First-principles data

[r²SCAN] LaZn4 [#63]: states at the Fermi level = 0.52 per eV per atom
[r²SCAN] Sc6Ni2Si [Immm]: states at the Fermi level = 0.68 per eV per atom
[r²SCAN] Ta3Rh2Pt3 [#71]: states at the Fermi level = 0.60 per eV per atom
[r²SCAN] TiNb2C2 [#15]: states at the Fermi level = 0.66 per eV per atom
[r²SCAN] Bi4Ir6O19 [#197]: states at the Fermi level = 0.21 per eV per atom
[r²SCAN+rVV10] CsYbInTe3 [#63]: states at the Fermi level = 0.56 per eV per atom
[r²SCAN] Nb2NiGa3 [#194]: states at the Fermi level = 0.30 per eV per atom
[r²SCAN] Zr2Nb [#12]: states at the Fermi level = 1.26 per eV per atom
[r²SCAN] Pt2AuZn3 [#123]: states at the Fermi level = 0.25 per eV per atom
[r²SCAN] Tb2RhSi3 [#194]: states at the Fermi level = 0.25 per eV per atom
[r²SCAN] FeNi6Cu [#123]: states at the Fermi level = 0.74 per eV per atom
[r²SCAN] Lu5Zr3Ni16As12 [#189]: states at the Fermi level = 0.49 per eV per atom
[r²SCAN] Ca3MgSn [#63]: states at the Fermi level = 0.45 per eV per atom
[r²SCAN] BaAu6In4 [P-6]: states at the Fermi level = 0.44 per eV per atom
[r²SCAN] YPd4As2 [#136]: states at the Fermi level = 0.46 per eV per atom
[r²SCAN] Pd7As2Se2 [C2/m]: states at the Fermi level = 0.38 per eV per atom
[r²SCAN] Sc4GaN3 [#194]: states at the Fermi level = 0.23 per eV per atom
[r²SCAN] Hf2TiNi2Pd2As4 [#6]: states at the Fermi level = 0.11 per eV per atom
[r²SCAN] MgZr9In2 [P4/mmm]: states at the Fermi level = 0.92 per eV per atom
[r²SCAN] NbZn3Ga3 [#166]: states at the Fermi level = 0.20 per eV per atom
[r²SCAN] Ta3Nb3Au [#2]: states at the Fermi level = 0.85 per eV per atom
[r²SCAN] LaCe2Pd2Cu2Si4 [Immm]: states at the Fermi level = 0.78 per eV per atom
[r²SCAN] Th2B2C3 [#58]: states at the Fermi level = 0.18 per eV per atom
[r²SCAN] Ca2RhIrO6 [#12]: states at the Fermi level = 0.23 per eV per atom